Calculated properties

formula & space group & functional & result \\
\hline
Ba$_{2}$Al$_{7}$Ge & P-4m2 & optB88-vdW & unit cell volume (10 atoms) 237.5 Å³; volume per atom 23.75 Å³ \\
W$_{2}$RuAl$_{5}$ & P4/mmm & MACE-MPA-0 (machine-learned potential) & unit cell volume (8 atoms) 118.4 Å³ \\